Q: What does r²SCAN give for MgSbF5 (P2_1/c, #14)?
A: The G is 29 GPa and the modulus of elasticity in tension is 73 GPa.

Q: What does r²SCAN give for Zr2AuP (R-3m, #166)?
A: The G is 53.4 GPa, the modulus of elasticity in tension is 141 GPa, the Poisson's ratio is 0.32, the ρ is 8.50 g/cm³, the bulk modulus under hydrostatic loading is 130 GPa and the universal elastic anisotropy index is 2.0.

Task: estimate the r²SCAN result for Mg4In2N (I4_1/amd, #141).
Answer: G 49.5 GPa, modulus of elasticity in tension 119 GPa, Poisson's ratio 0.20, ρ 4.45 g/cm³, bulk modulus under hydrostatic loading 66.2 GPa and universal elastic anisotropy index 0.25

Task: estimate the r²SCAN+U result for Sr4MnRuO8 (P4/mmm, #123).
Answer: G 77.1 GPa, modulus of elasticity in tension 195 GPa, Poisson's ratio 0.26, ρ 5.63 g/cm³, bulk modulus under hydrostatic loading 137 GPa and universal elastic anisotropy index 0.08

Q: What does r²SCAN give for ZrNi5Si2 (Immm, #71)?
A: The G is 78.2 GPa, the modulus of elasticity in tension is 207 GPa, the Poisson's ratio is 0.32, the ρ is 7.35 g/cm³, the bulk modulus under hydrostatic loading is 195 GPa and the universal elastic anisotropy index is 0.65.

Task: estimate the r²SCAN result for BaCu9Ge4 (I4/mcm, #140).
Answer: G 60 GPa and modulus of elasticity in tension 153 GPa

Task: estimate the r²SCAN result for Cu3Ga2Cr12Se24 (I-4m2, #119).
Answer: G 29.1 GPa, modulus of elasticity in tension 76.6 GPa, Poisson's ratio 0.32, ρ 5.55 g/cm³, bulk modulus under hydrostatic loading 69.6 GPa and universal elastic anisotropy index 0.04

Q: What does r²SCAN give for KZnB3O6 (P-1, #2)?
A: The G is 25.7 GPa, the modulus of elasticity in tension is 65.1 GPa, the Poisson's ratio is 0.27, the ρ is 2.86 g/cm³, the bulk modulus under hydrostatic loading is 32.5 GPa and the universal elastic anisotropy index is 5.2.

Task: estimate the r²SCAN result for Y2PdSi2 (C2/m, #12).
Answer: G 62.7 GPa, modulus of elasticity in tension 157 GPa, Poisson's ratio 0.25, ρ 5.66 g/cm³, bulk modulus under hydrostatic loading 105 GPa and universal elastic anisotropy index 0.17

Task: estimate the r²SCAN result for LaNiGe (P-6m2, #187).
Answer: G 25.9 GPa, modulus of elasticity in tension 71.0 GPa, Poisson's ratio 0.37, ρ 7.03 g/cm³, bulk modulus under hydrostatic loading 91.4 GPa and universal elastic anisotropy index 0.33

Task: estimate the r²SCAN result for Sr8Mn4SnGe7O4S24 (Cm, #8).
Answer: G 20 GPa and modulus of elasticity in tension 53 GPa

Q: What does r²SCAN give for K2Ag4Se3 (C2/m)?
A: The G is 12.8 GPa, the modulus of elasticity in tension is 33.9 GPa, the Poisson's ratio is 0.33, the ρ is 5.49 g/cm³, the bulk modulus under hydrostatic loading is 32.3 GPa and the universal elastic anisotropy index is 0.39.

Q: What does r²SCAN give for Mg3PtZn (Pmmn)?
A: The G is 26.8 GPa, the modulus of elasticity in tension is 71.0 GPa, the Poisson's ratio is 0.33, the ρ is 6.01 g/cm³, the bulk modulus under hydrostatic loading is 67.4 GPa and the universal elastic anisotropy index is 0.72.

Q: What does r²SCAN give for CaTaIr (P4/nmm, #129)?
A: The G is 37.9 GPa, the modulus of elasticity in tension is 99.4 GPa, the Poisson's ratio is 0.31, the ρ is 9.75 g/cm³, the bulk modulus under hydrostatic loading is 81.6 GPa and the universal elastic anisotropy index is 0.54.

Task: estimate the r²SCAN result for Mg5MnRh6 (Cmmm, #65).
Answer: G 72.6 GPa, modulus of elasticity in tension 185 GPa, Poisson's ratio 0.27, ρ 7.56 g/cm³, bulk modulus under hydrostatic loading 135 GPa and universal elastic anisotropy index 0.25

Q: What does r²SCAN give for NaZnAs (P4/nmm)?
A: The G is 25 GPa and the modulus of elasticity in tension is 64 GPa.

Q: What does r²SCAN give for K2TlGdI6 (C2, #5)?
A: The G is 4 GPa and the modulus of elasticity in tension is 10 GPa.

Task: estimate the r²SCAN result for Ni3Ir (Cmmm, #65).
Answer: G 120 GPa, modulus of elasticity in tension 311 GPa, Poisson's ratio 0.29, ρ 13.1 g/cm³, bulk modulus under hydrostatic loading 245 GPa and universal elastic anisotropy index 0.63

Q: What does r²SCAN+U give for CuV6O15 (P1, #1)?
A: The G is 44.9 GPa, the modulus of elasticity in tension is 115 GPa, the Poisson's ratio is 0.29, the ρ is 3.86 g/cm³ and the bulk modulus under hydrostatic loading is 82.5 GPa.

Task: estimate the r²SCAN+U result for CaFe8In4V2O24 (P-3m1, #164).
Answer: G 59 GPa and modulus of elasticity in tension 159 GPa

Task: estimate the r²SCAN result for L12 Pd3Au.
Answer: G 48 GPa and modulus of elasticity in tension 133 GPa

Q: What does r²SCAN+rVV10 give for C6H6N2O4S (P21)?
A: The G is 7.3 GPa, the modulus of elasticity in tension is 19.0 GPa, the Poisson's ratio is 0.30, the ρ is 1.75 g/cm³, the bulk modulus under hydrostatic loading is 14.4 GPa and the universal elastic anisotropy index is 3.8.

Q: What does r²SCAN+rVV10 give for SrSn4Te5 (I4, #79)?
A: The G is 23 GPa and the modulus of elasticity in tension is 57 GPa.

Q: What does r²SCAN give for ZrNiZn4 (Pmma, #51)?
A: The G is 49.4 GPa, the modulus of elasticity in tension is 131 GPa, the Poisson's ratio is 0.32, the ρ is 7.68 g/cm³, the bulk modulus under hydrostatic loading is 123 GPa and the universal elastic anisotropy index is 2.7.